Computed values

Calculations on Sr2CaTi2O7 (I4mm) with PBE yield a unit cell volume (24 atoms) of 309.8 Å³.
Calculations on Li₃Zn₂Be₈B₃O₁₆ (P4̄, tetragonal) with r2SCAN yield a conventional cell volume (32 atoms) of 239.4 Å³.
Calculations on Na3AgMg4(PO4)4·4H2O (P1) with HSE06 yield a unit-cell volume of 434.0 Å³ and a number of atoms in the cell of 40.
Calculations on YSc₂In₃Se₆ (P6₃/mcm, hexagonal) with r²SCAN+rVV10 yield a volume of the conventional unit cell of 621.1 Å³ and a number of formula units Z of 2.
Calculations on NiMnTeO₆ (P4₂nm, tetragonal) with HSE06 yield a unit cell volume of 182.9 Å³ and a number of formula units Z of 2.
Calculations on In₂AlN₃ (Cmc2₁, orthorhombic) with PBE yield a unit cell volume of 336.6 Å³ and a number of formula units Z of 4.
With PBE, we obtain for lanthanum scandate (P3m1, trigonal) a cell volume V of 70.89 Å³ and a number of atoms in the cell of 5.
Calculations on Sr₂Cu₂I (P6̄m2, hexagonal) with r2SCAN yield a unit cell volume of 146.0 Å³ and a number of atoms in the cell of 5.
With LDA, we obtain for InGa2AlAs4 (P-4m2) a unit cell volume of 188.1 Å³ and a number of formula units Z of 1.
With PBEsol, we obtain for LiAgTe (P4/nmm, tetragonal) a unit-cell volume (6 atoms) of 120.8 Å³.
With LDA, we obtain for SnGeTe₄ (I4̄, tetragonal) a unit cell volume (12 atoms) of 389.8 Å³.
With r2SCAN, we obtain for Sc7Ti4N12 (P1) a conventional cell volume of 253.9 Å³, a number of formula units Z of 1 and a volume per atom of 11.04 Å³.
With r2SCAN, we obtain for CaCd₂P₂ (P3̄m1, trigonal) a cell volume V of 112.2 Å³, a number of atoms in the cell of 5 and a volume per atom of 22.43 Å³.
With LDA, we obtain for lutetium tritelluride (Cmcm, orthorhombic) a volume of the conventional unit cell of 441.1 Å³ and a number of atoms in the cell of 16.
Calculations on MnRhZrO₅ (P2₁/c, monoclinic) with r²SCAN+U yield a volume of the conventional unit cell (Z = 4) of 346.6 Å³.
With r²SCAN+rVV10, we obtain for Bi₅Zr₂O₁₂ (C2/m, monoclinic) a cell volume V (38 atoms) of 574.6 Å³ and a volume per atom of 15.12 Å³.